Simulation summary

ScIrAl (space group P-62m)
functional: r2SCAN
E_hull: 58 meV atom⁻¹
cohesion energy: 5.92 eV/atom
N(E_F): 0.63 per eV per atom
bare Sommerfeld coefficient: 4.47 mJ/(mol K²)
ρ: 8.57 g/cm3
ΔH_f (incl. SOC): -0.991 eV/atom